Simulation summary

Q: What does r2SCAN+rVV10 give for cubic silver telluride Ag4Te3 in Fd-3m?
A: The ωp is 1.93 eV, the rms band velocity at the Fermi level is 4.69 ×10⁵ m/s and the electrical resistivity times electron MFP is 67.9 ×10⁻¹⁶ Ω m².